With PET-OMAD-S (machine-learned potential), we obtain for alpha-MoGe2 a volume of the unit cell (Z = 4) of 185.3 Å³.

Calculations on MgPb (C2/m) with EAM (force field) yield a volume of the unit cell (8 atoms) of 206.9 Å³.

With PBE, we obtain for TiCrIr2B2 (P-62m) a volume of the unit cell of 203.4 Å³, a number of formula units Z of 3 and a volume per atom of 11.30 Å³.

Calculations on Mg2HgZnSe2S2 (C2) with PET-OMat-S (machine-learned potential) yield a volume of the unit cell of 399.9 Å³ and a number of formula units Z of 2.

Calculations on Ga6AlN2As5 (Cm) with HSE06 yield a volume of the unit cell of 528.8 Å³ and a number of atoms in the cell of 28.

With AM05, we obtain for LaPtSn2Si (I4mm) a volume of the unit cell (Z = 2) of 223.7 Å³ and a volume per atom of 22.37 Å³.

With PBE+D3(BJ), we obtain for TaNbW2S8 (Pmm2) a volume of the unit cell of 216.5 Å³, a number of formula units Z of 1 and a volume per atom of 18.04 Å³.

With r2SCAN, we obtain for BaRu2Sb2 (I4/mmm) a volume of the unit cell (Z = 2) of 246.4 Å³.

With PET-OMat-S (machine-learned potential), we obtain for ErMn2Si2 (I4/mmm) a volume of the unit cell of 154.1 Å³ and a number of formula units Z of 2.

With r²SCAN+rVV10, we obtain for LaPdSbO6 (P312) a volume of the unit cell of 122.9 Å³ and a number of atoms in the cell of 9.

With r²SCAN+D4, we obtain for witherite (BaCO3) (Pnma) a volume of the unit cell of 301.8 Å³ and a number of formula units Z of 4.

With r2SCAN, we obtain for Sr3YBiSe3 (I-43m) a volume of the unit cell (Z = 8) of 1993 Å³.

With PBE, we obtain for TaOsB (Pnma) a volume of the unit cell of 151.6 Å³, a number of atoms in the cell of 12 and a volume per atom of 12.63 Å³.

With MACE-MPA-0 (machine-learned potential), we obtain for Co (Fm-3m) a volume of the unit cell of 43.61 Å³ and a number of atoms in the cell of 4.

With vdW-DF-cx, we obtain for HoSe3 (Cmcm) a volume of the unit cell of 359.2 Å³ and a number of formula units Z of 4.

With r2SCAN, we obtain for NdGaSb2 (I-42d) a volume of the unit cell (32 atoms) of 858.9 Å³.